First-principles data

Compound	Space group	Functional	Remark	Result
Sr2TiZrO6	P4/mmm	SevenNet-l3i5 (machine-learned potential)	-	cell volume (10 atoms) 135.2 Å³; volume per atom 13.52 Å³
BaO	P6_3/mmc	DFT (PBEsol)	-	volume of the unit cell (4 atoms) 96.48 Å³; volume per atom 24.12 Å³
ZrTiNb4N6	C2	DFT (PBEsol)	-	unit cell volume 252.2 Å³; number of atoms in the cell 24
Cd3ZnS4	Pmm2	PET-OMat-S+D3(BJ) (machine-learned potential)	-	volume of the unit cell 188.9 Å³; number of formula units Z 1
MgCd2S2Se	P3m1	PET-OMat-S (machine-learned potential)	-	volume of the conventional unit cell (Z = 1) 158.2 Å³
Rb3TeO3F3	R3	DFT (r2SCAN)	-	conventional cell volume (hexagonal axes) 571.5 Å³; number of atoms in the cell 30
MnBr2	P-3m1	vdW-DF2	-	unit cell volume 87.48 Å³; number of formula units Z 1
SrMgZnGa2	I-4m2	WC	-	cell volume V 213.6 Å³; number of atoms in the cell 10
Y15CoSe16S16	P1	DFT (r2SCAN)	-	conventional cell volume (48 atoms) 1169 Å³; volume per atom 24.36 Å³
MgPb4S5	R-3m	DFT (r2SCAN)	-	volume of the unit cell (hexagonal axes, Z = 3) 743.9 Å³
TiWRu2	Cmcm	hybrid DFT (HSE06)	-	unit cell volume (16 atoms) 231.1 Å³
Ag2Cd2InGa	Pm	hybrid DFT (HSE06)	doubtful: it relaxed to a cell whose proportions differ from the given one's by over 8%	volume of the unit cell 122.5 Å³; number of atoms in the cell 6
Pt2S2SeTe	P21/m	DFT (PBEsol)	-	unit cell volume 241.8 Å³; number of formula units Z 2
KCdSbCl6	P312	PBEsol+D3(BJ)	-	unit cell volume 253.4 Å³; number of formula units Z 1; volume per atom 28.16 Å³
PbHgZnSe3	P3m1	DFT (PBEsol)	-	unit cell volume 175.7 Å³; number of atoms in the cell 6; volume per atom 29.28 Å³
SrMn2Cl6	P-31m	DFT (r2SCAN)	-	unit cell volume (Z = 1) 232.3 Å³
NF3	P213	rev-vdW-DF2	-	cell volume V (16 atoms) 247.4 Å³; volume per atom 15.46 Å³
YAlBN3	P3m1	DFT (PBE)	-	unit cell volume 137.8 Å³; number of formula units Z 2; volume per atom 11.48 Å³
Mo2VRh	P4/mmm	PET-OMat-S (machine-learned potential)	-	volume of the conventional unit cell 58.99 Å³; number of atoms in the cell 4
K2CuCl4	P4/mmm	DFT (r2SCAN)	not the ground state	cell volume 205.0 Å³; number of atoms in the cell 7
NaLiBe2Sb2	P-3m1	MACE-MPA-0 (machine-learned potential)	-	unit-cell volume 117.5 Å³; number of formula units Z 1; volume per atom 19.58 Å³
Ac5Tc2O12	C2/m	DFT (r2SCAN)	-	volume of the unit cell 628.1 Å³; number of atoms in the cell 38; volume per atom 16.53 Å³
AlGa5P6	Cm	DFT (PBEsol)	-	cell volume 484.2 Å³; number of atoms in the cell 24
GdCoPb5	P4/mmm	DFT (PBEsol)	-	unit cell volume 177.8 Å³; number of atoms in the cell 7; volume per atom 25.40 Å³
CuMg4Ni2O8	P-1	DFT (r2SCAN)	-	conventional cell volume (Z = 1) 144.9 Å³
Ir3Si	I4/mcm	PET-OMAD-S (machine-learned potential)	-	unit cell volume (16 atoms) 217.3 Å³
CaMn3O6	R3	DFT (PBEsol)	-	volume of the conventional unit cell (hexagonal axes) 307.5 Å³; number of atoms in the cell 30
LiScMo2O8	P-3m1	DFT (r2SCAN)	-	unit cell volume (Z = 1) 168.5 Å³; volume per atom 14.04 Å³
Ag2CuIn4	C2/m	PET-MAD-S 1.6 (machine-learned potential)	-	cell volume 296.1 Å³; number of atoms in the cell 14
LaPdIn	P-62m	PET-OMat-S (machine-learned potential)	-	conventional cell volume 221.9 Å³; number of formula units Z 3; volume per atom 24.66 Å³
Cd2TeSe	P-4m2	r²SCAN+rVV10	-	unit cell volume (4 atoms) 125.6 Å³
CaAg2Ge2	P4/nmm	DFT (r2SCAN)	-	unit cell volume (Z = 2) 206.6 Å³